Simulation summary

[r2SCAN meta-GGA] Ba5AgZn2 [I4/mcm, No. 140]: resistivity–mean free path product along the worst axis = 47.5 ×10⁻¹⁶ Ω m², transport spin polarization P_t = -7 %
[r2SCAN meta-GGA] Pd8Sn2S [Immm]: resistivity–mean free path product along the worst axis = 54.9 ×10⁻¹⁶ Ω m²
[r2SCAN meta-GGA] BaCa2RhIn [P4/mmm, No. 123]: resistivity–mean free path product along the worst axis = 37.3 ×10⁻¹⁶ Ω m², transport spin polarization P_t = -15 %
[r2SCAN meta-GGA] CaMg3Pt2 [C2/m]: resistivity–mean free path product along the worst axis = 25.5 ×10⁻¹⁶ Ω m²
[r2SCAN+rVV10] RuBrCl2 [Ama2]: resistivity–mean free path product along the worst axis = 115 ×10⁻¹⁶ Ω m², transport spin polarization P_t = -13 %
[r2SCAN meta-GGA] La10Ga3Sb3 [P-62m]: resistivity–mean free path product along the worst axis = 69.8 ×10⁻¹⁶ Ω m², transport spin polarization P_t = 34 %
[r2SCAN meta-GGA] YScRh2 [P4/mmm]: resistivity–mean free path product along the worst axis = 17.7 ×10⁻¹⁶ Ω m²
[r2SCAN meta-GGA] Cu3AgAu4 [Pmma, No. 51]: resistivity–mean free path product along the worst axis = 10.6 ×10⁻¹⁶ Ω m²
[r2SCAN+rVV10] Ti2AsSe2 [R-3m, No. 166]: resistivity–mean free path product along the worst axis = 75.5 ×10⁻¹⁶ Ω m²
[r2SCAN meta-GGA] Sc6CP2S3 [C2/m, No. 12]: resistivity–mean free path product along the worst axis = 23.2 ×10⁻¹⁶ Ω m²
[r2SCAN meta-GGA] SrNi2P4 [Fddd, No. 70]: resistivity–mean free path product along the worst axis = 33.0 ×10⁻¹⁶ Ω m²
[r2SCAN meta-GGA] MgPtZn2 [Pnma]: resistivity–mean free path product along the worst axis = 15.3 ×10⁻¹⁶ Ω m²
[r2SCAN meta-GGA] TaVCo [Amm2]: resistivity–mean free path product along the worst axis = 29.5 ×10⁻¹⁶ Ω m²
[r2SCAN meta-GGA] SrIrPd2Ga4 [R-3m, No. 166]: resistivity–mean free path product along the worst axis = 29.5 ×10⁻¹⁶ Ω m²
[r2SCAN meta-GGA] TiPt8Cu2 [C2/m, No. 12]: resistivity–mean free path product along the worst axis = 20.6 ×10⁻¹⁶ Ω m²
[r2SCAN meta-GGA] Hf2Au2Al [Cmmm, No. 65]: resistivity–mean free path product along the worst axis = 23.0 ×10⁻¹⁶ Ω m²
[r2SCAN meta-GGA] ordered Ba0.5Sr0.25Ca0.25 [P2/m, No. 10]: resistivity–mean free path product along the worst axis = 54.8 ×10⁻¹⁶ Ω m²
[r2SCAN meta-GGA] La2Ir4Sb3As [P-4m2]: resistivity–mean free path product along the worst axis = 45.6 ×10⁻¹⁶ Ω m²
[r2SCAN meta-GGA] Co2Ni2Pt5 [C2/m, No. 12]: resistivity–mean free path product along the worst axis = 11.2 ×10⁻¹⁶ Ω m², transport spin polarization P_t = 35 %
[r2SCAN meta-GGA] BaIrAl9 [P63/mmc]: resistivity–mean free path product along the worst axis = 22.9 ×10⁻¹⁶ Ω m²
[r2SCAN meta-GGA] Sr3PdSn3 [C2/m, No. 12]: resistivity–mean free path product along the worst axis = 59.1 ×10⁻¹⁶ Ω m²
[r2SCAN meta-GGA] Zr4CuGa [P4/mcc, No. 124]: resistivity–mean free path product along the worst axis = 21.3 ×10⁻¹⁶ Ω m², transport spin polarization P_t = 8 %
[r2SCAN meta-GGA] Tm6Ni2Sn [Immm]: resistivity–mean free path product along the worst axis = 41.0 ×10⁻¹⁶ Ω m²
[r2SCAN meta-GGA] MgNi5Ga2 [I4/mmm, No. 139]: resistivity–mean free path product along the worst axis = 15.4 ×10⁻¹⁶ Ω m²